Computed values

MoP2O7 (C2, no. 5) by r2SCAN+U => mean Mo Bader volume 10.6 Å³, mean P Bader volume 2.7 Å³, mean O Bader volume 14.8 Å³
Ba5SnCl5 (C2/m, no. 12) by r2SCAN+rVV10 => mean Ba Bader volume 31.0 Å³, mean Sn Bader volume 57.5 Å³, mean Cl Bader volume 37.4 Å³
monoclinic caesium tin chloride by r2SCAN+rVV10 => mean Cs Bader volume 37.4 Å³, mean Sn Bader volume 27.5 Å³, mean Cl Bader volume 32.9 Å³
Y2NiIr3Ge4 (P-4m2) by r²SCAN => mean Y Bader volume 15.1 Å³, mean Ni Bader volume 14.1 Å³, mean Ir Bader volume 23.2 Å³, mean Ge Bader volume 15.2 Å³
Ba8PdPt4 (Cm, no. 8) by r²SCAN => mean Ba Bader volume 36.5 Å³, mean Pd Bader volume 33.8 Å³, mean Pt Bader volume 43.2 Å³
Sr2BeZrS5 (Cmc21, no. 36) by r²SCAN => mean Sr Bader volume 18.3 Å³, mean Be Bader volume 2.2 Å³, mean Zr Bader volume 12.5 Å³, mean S Bader volume 29.8 Å³
Ca2SnO4 (dicalcium stannate) (P42/ncm, no. 138) by r²SCAN => mean Ca Bader volume 12.4 Å³, mean Sn Bader volume 9.4 Å³, mean O Bader volume 15.2 Å³
Rb4PoS (R-3m, no. 166) by r2SCAN+rVV10 => mean Rb Bader volume 32.4 Å³, mean Po Bader volume 72.3 Å³, mean S Bader volume 49.4 Å³
Hf2ZnGa3 (Cmmm, no. 65) by r²SCAN => mean Hf Bader volume 15.3 Å³, mean Zn Bader volume 16.1 Å³, mean Ga Bader volume 18.4 Å³
Sr2LaPaO6 (P21/c, no. 14) by r²SCAN => mean Sr Bader volume 17.4 Å³, mean La Bader volume 18.7 Å³, mean Pa Bader volume 15.7 Å³, mean O Bader volume 16.1 Å³
Pd3Ag2Ga (Cmmm) by r²SCAN => mean Pd Bader volume 16.5 Å³, mean Ag Bader volume 15.9 Å³, mean Ga Bader volume 11.6 Å³
Li3CrF6 (Pna21) by r2SCAN+U => mean Li Bader volume 2.9 Å³, mean Cr Bader volume 7.4 Å³, mean F Bader volume 13.8 Å³
Nd2CoPtO6 (P21/c, no. 14) by r2SCAN+U => mean Nd Bader volume 15.7 Å³, mean Co Bader volume 8.7 Å³, mean Pt Bader volume 12.2 Å³, mean O Bader volume 11.8 Å³
C34H32N2O4 (P-1, no. 2) by r2SCAN+rVV10 => mean C Bader volume 9.9 Å³, mean H Bader volume 5.7 Å³, mean O Bader volume 17.6 Å³, mean N Bader volume 13.6 Å³
Nb5Si (Cmmm, no. 65) by r²SCAN => mean Nb Bader volume 16.9 Å³, mean Si Bader volume 18.9 Å³
IrPdIn2 (P4/mmm) by r²SCAN => mean Ir Bader volume 20.1 Å³, mean Pd Bader volume 18.3 Å³, mean In Bader volume 15.0 Å³
Rh2PtBi4 (Fdd2, no. 43) by r²SCAN => mean Rh Bader volume 20.0 Å³, mean Pt Bader volume 21.7 Å³, mean Bi Bader volume 26.1 Å³
LaMgGa (Pnma) by r²SCAN => mean La Bader volume 26.6 Å³, mean Mg Bader volume 9.0 Å³, mean Ga Bader volume 40.9 Å³
CaSnWO6 (P-31c, no. 163) by r²SCAN => mean Ca Bader volume 12.6 Å³, mean Sn Bader volume 9.9 Å³, mean W Bader volume 8.6 Å³, mean O Bader volume 14.8 Å³
HfTiGe4 (Amm2, no. 38) by r²SCAN => mean Hf Bader volume 14.1 Å³, mean Ti Bader volume 10.8 Å³, mean Ge Bader volume 19.2 Å³
Sr2Ag3Au (Cm, no. 8) by r²SCAN => mean Sr Bader volume 20.0 Å³, mean Ag Bader volume 26.8 Å³, mean Au Bader volume 30.9 Å³
Nb4V2C3P3 (C2/c, no. 15) by r²SCAN => mean Nb Bader volume 11.8 Å³, mean V Bader volume 8.8 Å³, mean C Bader volume 11.6 Å³, mean P Bader volume 18.1 Å³
KPbCrCl6 (P312, no. 149) by r2SCAN+U+rVV10 => mean K Bader volume 21.8 Å³, mean Pb Bader volume 24.7 Å³, mean Cr Bader volume 9.2 Å³, mean Cl Bader volume 32.7 Å³
RhPdPt4 (Fddd, no. 70) by r²SCAN => mean Rh Bader volume 13.6 Å³, mean Pd Bader volume 13.6 Å³, mean Pt Bader volume 15.7 Å³